Crystal; Symmetry; System; observed; Functional; Remark; Result
BaIr5Si3; #63; -; -; DFT-r2SCAN; -; "barium electric field gradient (V_zz) -3.17 ×10²¹ V/m²; barium electric field gradient (EFG) asymmetry parameter 0.86; modulus of the barium nuclear quadrupole coupling e²Qq/h 18.1 MHz; highest nuclear quadrupole resonance frequency of barium 10.1 MHz"
L10 MnPt (110)/tetragonal Cu2S (100) Schottky contact; -; -; -; r2SCAN+rVV10 with HSE06 band edges; this method failed a lab check: a barrier's change between two metals on one substrate; "Schottky barrier to the conduction band 0.67 eV; Schottky barrier to the valence band 0.65 eV"
AgCuZn2Au2Si2Te8; #1; -; -; strained cells' stresses (r2SCAN); -; longitudinal elastic constant supplied to AMSET 81 GPa
CdGa4As4Se; #160; point defect F_Se; -; r2SCAN with HSE06 band edges; further charges may be stable; "(+/−) transition level above the valence band 0.69 eV; (+/−) transition level below the conduction band 0.42 eV"
La4Pt2Au; I41/amd; -; -; DFT-r2SCAN; -; "imaginary part of the dielectric constant due to interband transitions at 3 eV 4.5; imaginary part of the dielectric constant due to interband transitions at 5 eV 8.5"
Ga(SO4)F; #15; -; -; r2SCAN + SOC; -; "VB spin splitting 0.00 meV; valence-band spin-splitting constant 0.00 eV Å; spin splitting Δ_CB 0.00 meV; spin-splitting coefficient α_CB 0.00 eV Å"
Ba2Pt3AuGe4; #115; -; -; DFT-r2SCAN; -; "σ_abs/V for a small spherical nanoparticle in water at λ = 400–700 nm 27 μm²/μm³; σ_abs/V for a small spherical nanoparticle in water at λ = 700–1350 nm 5.9 μm²/μm³"
NpHO; #166; -; -; DFT-r2SCAN; -; "largest atomic magnetic moment 3.22 μ_B; volume magnetization μ_0M 0.00 T"
NaPbB5O9; P21/c; Na on Pb's site, in the growth that favours it most; -; r2SCAN with HSE06 band edges; further charges may be stable; "ΔE_f(q = 0) with the Fermi energy at the VBM 0.97 eV; ΔE_f(q = -1) with the Fermi energy at the VBM 3.03 eV"
Sn2GeO4; #9; -; -; r2SCAN+rVV10; -; magnetic moment 0.00 μB per atom
RuPS; #14; point defect Te_S, sublattice concentration 1/12; -; DFT-HSE06; -; "calculated width of the largest electronic gap close to E_F 1.211 eV; calculated E_LUMO − E_HOMO 1.211 eV"
C6H6In2F2O4; #2; at 1 GPa; -; HSE06+D3; -; calculated minimum direct band gap 4.392 eV
LaRhPdGa2; P4/nmm; -; -; DFT-r2SCAN; -; "average Bader charge of La 1.61 e; average Bader charge of Rh -0.85 e; average Bader charge of Pd -1.10 e; average Bader charge of Ga 0.17 e"
cubic SrF2; Fm-3m; no spin; SrF2 (Fm-3m): formation enthalpy = -290.5 kcal/mol; DFT-r2SCAN; -; formation energy per atom -4.24 eV/atom
BaPdPtGa2; #129; -; -; DFT-r2SCAN; -; "σ_abs/V for a small spherical nanoparticle in water at λ = 400–700 nm 27 μm²/μm³; σ_abs/V for a small spherical nanoparticle in water at λ = 700–1350 nm 5.3 μm²/μm³"
Ca3Pt2Si4; #12; -; -; DFT-r2SCAN; -; "real permittivity ε′ at 633 nm -2.0; absorptive part ε_2 of the complex permittivity for 633 nm light 13"